- tetragonal Ba2MgS2Cl2 [I4/mmm]: r2SCAN+rVV10 E_hull 63 meV atom⁻¹, atomisation energy per atom 4.57 eV per atom, calculated density 3.75 g/cm^3
- rhombohedral Tl4Ce3S8 [R-3m]: r2SCAN+rVV10 shifted to the HSE06 gap theoretical absorption onset energy minus bandgap 0.09 eV, energy at which direct absorption first reaches 10 per micrometre 1.99 eV, α_direct at λ = 589 nm 12 per μm, photovoltaic efficiency limit of a 0.5 μm film from direct optical transitions 26.9 %
- orthorhombic ordered NaIn0.5Ga0.5H2 [Amm2]: r²SCAN wavenumber of the lowest-lying optical phonon at the Brillouin zone centre (negative if imaginary) -47.78 cm-1
- amorphous As15S85: r2SCAN+rVV10 (remark: a learned potential made the glass; this method failed its lab check; its conductivities tend to be low) harmonic (Allen-Feldman) thermal conductivity at 600 K 0.153 W/(m·K)
- triclinic C12H12N4O2S [P-1]: r2SCAN+rVV10 zz component of the S electric-field-gradient tensor in its principal axis system 19.1 ×10²¹ V/m², η of the EFG at S 0.80, unsigned quadrupole coupling constant (QCC) of S 32.1 MHz, highest nuclear quadrupole resonance frequency of sulfur 17.7 MHz
- monoclinic KLiPuBr5 [C2/c]: r2SCAN+rVV10 E_hull 59 meV atom⁻¹, atomisation energy per atom 3.57 eV per atom, calculated density 4.24 g/cm^3, DFT+SOC formation energy -1.849 eV per atom
- tetragonal Rh2MoO6 [P4_2/mnm], hole-type charge carriers: r2SCAN with spin–orbit coupling (remark: The undoped crystal's own electrons and holes change the coefficient by 10 μV/K or more up to 10²¹ per cm³ at 300 K, up to 10²¹ at 600 K and up to 10²¹ at 900 K, and the second set's often at heavier doping and lower temperature too. Those values, of which some even have their sign reversed, hang on the overlap, and on giving electrons and holes the same relaxation time. r2SCAN can close a real gap. HSE06 gives these bands a gap of 0.63 eV) maximum S²σ/τ at room temperature 5.6 ×10¹⁰ W/(m K² s), maximum S²σ/τ at 600 K 1.2 ×10¹⁰ W/(m K² s)
- tetragonal BaTi2P2O [P4/mmm]: r²SCAN bulk modulus B0 84 GPa
- tetragonal Ca2Al [I4/mmm]: r²SCAN E_hull 55 meV atom⁻¹, atomisation energy per atom 2.74 eV per atom, calculated density 1.90 g/cm^3
- orthorhombic CsLa2CuSe4 [Cmcm]: r2SCAN+rVV10 E_hull 0.0 meV atom⁻¹, atomisation energy per atom 4.86 eV per atom, calculated density 5.48 g/cm^3
- tetragonal Y4AsTe3 [I4/mmm]: r2SCAN+rVV10 reflectance at 450 nm 22 %, reflectance at 550 nm 15 %, reflectance at 633 nm 15 %, reflectance at 650 nm 18 %
- Ir2ZnAl [P4/mmm]: vdW-DF3-opt2 volume 13.6 Å3/atom
- orthorhombic Ba2Ta2O7 [Imma], CB electrons: HSE06 with spin–orbit coupling maximum S²σ/τ at room temperature 4.9 ×10¹⁰ W/(m K² s), maximum S²σ/τ at 600 K 13 ×10¹⁰ W/(m K² s), maximum S²σ/τ at 900 K 21 ×10¹⁰ W/(m K² s)
- orthorhombic YCu2 [Imma]: r²SCAN temperature coefficient of resistivity at room temperature 0.35 % per K, electrical resistivity at 77 K 6.0 μΩ cm, resistivity of a 8 nm nanowire along the most favorable of the three axes at room temperature 30 μΩ cm, current-weighted MFP at room temperature 5.1 nm, Drude lifetime τD at room temperature 8.6 fs, electronic part of the thermal conductivity at room temperature derived from the electrical resistivity via the W–F law 24 W/(m·K)
- RbBa4F10 [I4/mmm]: r²SCAN maximum integrated spin magnetization within an atomic sphere 0.25 Bohr magnetons
- monoclinic Ni3Pt4Zn2 [C2/m]: r2SCAN with spin–orbit coupling spin part of the magnetisation 0.26 T
- tetragonal LaIr2SnGe [P4/nmm]: r²SCAN average Bader volume of La 21.3 Å^3, average Bader volume of Ir 23.6 Å^3, average Bader volume of Sn 18.6 Å^3, average Bader volume of Ge 15.2 Å^3
- orthorhombic Zr2Fe2Al [Immm]: r²SCAN normalized volume derivative of the magnetic moment, (V/M)(dM/dV) 2.05, bulk modulus 116 GPa
- monoclinic Hg3SSe2 [C2/c]: rev-vdW-DF2 theoretical smallest direct gap 1.253 eV
- tetragonal CoNi15Zn4 [P4/mmm]: r²SCAN plasma energy 4.66 eV, square root of the mean-square Fermi velocity 3.76 ×10⁵ m/s, ρλ 10.8 ×10⁻¹⁶ Ω m², plasma frequency along the direction where it is lowest 4.07 eV, ωp,max 4.93 eV, ρ0λ along the best axis 9.39 ×10⁻¹⁶ Ω m²
- trigonal SrY3Al8 [P3m1]: r²SCAN Fermi-level DOS projected onto Sr 4d orbitals (per eV per Sr atom) 0.58, Fermi-level DOS projected onto Y 4d orbitals (per eV per Y atom) 1.04, Fermi-level DOS projected onto Al 3p orbitals (per eV per Al atom) 0.32
- cubic HoCdMnScO6 [F-43m]: r2SCAN+U heat of formation -2.58 eV per atom
- CoTa2O6 [P42/mnm]: r2SCAN+U largest phonon frequency in the Brillouin zone 888 cm-1, average phonon wavenumber 361 cm-1, equivalent Debye temperature for the first phonon frequency moment 693 K, widest gap in the phonon density of states 7 cm-1, zero-point energy (ZPE) 67.2 meV atom⁻¹, specific heat at constant volume at 298 K 0.330 J/g·K
- Y3MoO7 [C2221], (110) surface, ending in half a plane of O over 3 O, Y2Mo2, 3 O, 2 O and 2 O, from the bulk band edges: r2SCAN+U CBM depth below vacuum 4.31 eV